Q: What does r2SCAN give for NbVIr2 (#123)?
A: The Nb 4d orbital occupancy per atom is 4.2, the occupied Nb 4d band center relative to the Fermi level is -2.72 eV, the V 3d orbital occupancy per atom is 3.8, the occupied V 3d band center relative to the Fermi level is -2.60 eV, the Ir 5d orbital occupancy per atom is 7.9 and the occupied Ir 5d band center relative to the Fermi level is -3.57 eV.

Q: What does r2SCAN give for SrPdGa2 (#166)?
A: The Pd 4d orbital occupancy per atom is 9.3, the occupied Pd 4d band center relative to the Fermi level is -3.37 eV, the Ga 4s orbital occupancy per atom is 1.2, the occupied Ga 4s band center relative to the Fermi level is -6.29 eV, the Ga 4p orbital occupancy per atom is 2.4 and the occupied Ga 4p band center relative to the Fermi level is -2.55 eV.

Q: What does r2SCAN give for MnSc3Hf3N8 (#166)?
A: The N 2p orbital occupancy per atom is 4.2 and the occupied N 2p band center relative to the Fermi level is -4.06 eV.

Q: What does r2SCAN give for Y2HgO4 (C2/m)?
A: The Y 4d orbital occupancy per atom is 1.2, the VBM-referenced center of mass of the occupied Y 4d partial DOS is -2.24 eV, the Hg 5d orbital occupancy per atom is 9.6, the VBM-referenced center of mass of the occupied Hg 5d partial DOS is -6.03 eV, the O 2p orbital occupancy per atom is 5.0 and the VBM-referenced center of mass of the occupied O 2p partial DOS is -1.66 eV.

Task: estimate the r2SCAN+rVV10 result for Au5Bi2Sb2 (#12).
Answer: Sb 5s orbital occupancy per atom 1.8, occupied Sb 5s band center relative to the Fermi level -9.51 eV, Sb 5p orbital occupancy per atom 3.4 and occupied Sb 5p band center relative to the Fermi level -3.75 eV

Q: What does r2SCAN+rVV10 give for In2Bi (P63/mmc)?
A: The In 5s orbital occupancy per atom is 1.5, the occupied In 5s band center relative to the Fermi level is -4.48 eV, the In 5p orbital occupancy per atom is 1.6, the Bi 6s orbital occupancy per atom is 1.7, the occupied Bi 6s band center relative to the Fermi level is -10.65 eV and the Bi 6p orbital occupancy per atom is 3.1.

Q: What does r2SCAN give for BaCd2Ti2O7 (#44)?
A: The O 2p orbital occupancy per atom is 5.1 and the VBM-referenced center of mass of the occupied O 2p partial DOS is -2.53 eV.

Q: What does r2SCAN+rVV10 give for LaSnTe (#139)?
A: The La 5d orbital occupancy per atom is 2.0, the La 4f orbital occupancy per atom is 0.2, the occupied La 4f band center relative to the Fermi level is -1.45 eV, the Sn 5s orbital occupancy per atom is 1.5, the occupied Sn 5s band center relative to the Fermi level is -6.77 eV and the Sn 5p orbital occupancy per atom is 2.6.

Q: What does r2SCAN give for Sc3Au4Zn2In2 (#164)?
A: The Sc 3d orbital occupancy per atom is 1.9, the occupied Sc 3d band center relative to the Fermi level is -2.05 eV, the Au 5d orbital occupancy per atom is 9.6, the occupied Au 5d band center relative to the Fermi level is -5.10 eV, the Zn 3d orbital occupancy per atom is 10 and the occupied Zn 3d band center relative to the Fermi level is -7.36 eV.

Q: What does r2SCAN give for KZnBe3F9 (P-6c2)?
A: The K 3p orbital occupancy per atom is 6.0, the VBM-referenced center of mass of the occupied K 3p partial DOS is -9.67 eV, the Zn 3d orbital occupancy per atom is 10, the VBM-referenced center of mass of the occupied Zn 3d partial DOS is -2.06 eV, the F 2p orbital occupancy per atom is 5.7 and the VBM-referenced center of mass of the occupied F 2p partial DOS is -2.41 eV.

Task: estimate the r2SCAN result for Cs5Pt2At (#140).
Answer: Cs 5p orbital occupancy per atom 6.0, VBM-referenced center of mass of the occupied Cs 5p partial DOS -9.05 eV, Pt 5d orbital occupancy per atom 9.7, VBM-referenced center of mass of the occupied Pt 5d partial DOS -0.28 eV, At 6p orbital occupancy per atom 5.7 and VBM-referenced center of mass of the occupied At 6p partial DOS -2.74 eV

Task: estimate the r2SCAN+U result for NaCo(HCO2)3 (#5).
Answer: O 2p orbital occupancy per atom 4.8 and VBM-referenced center of mass of the occupied O 2p partial DOS -3.56 eV